Within DFT (r2SCAN), Mn$_2$CoN$_2$ (space group No. 139) is found to have an energy above hull of 77 meV/atom, a cohesive energy of 4.54 eV/atom, a states at Fermi level of 0.30 per eV per atom, an unenhanced Sommerfeld coefficient of 3.55 mJ/(mol K²) and a density of 6.54 g/cm³.
Al$_2$CoMn (space group No. 139) was studied in DFT (r2SCAN), where its energy above hull equals 80 meV/atom, its cohesive energy equals 4.14 eV/atom, its states at Fermi level equals 0.40 per eV per atom, its unenhanced Sommerfeld coefficient equals 3.76 mJ/(mol K²) and its density equals 5.56 g/cm³.